Simulation summary

PET-OMAD-S (machine-learned potential) run on pyrite FeSe₂ finished: unit cell volume = 183.9 Å³, number of atoms in the cell = 12
r2SCAN+rVV10 run on 2M-WS₂ finished: volume of the conventional unit cell (Z = 4) = 219.8 Å³
HSEsol run on Fe₄Ir₂GaSi [P-4m2] finished: volume of the conventional unit cell = 101.3 Å³, number of formula units Z = 1, volume per atom = 12.66 Å³
SevenNet-0 (machine-learned potential) run on W2MoSi6 [Immm] finished: conventional cell volume = 246.3 Å³, number of formula units Z = 2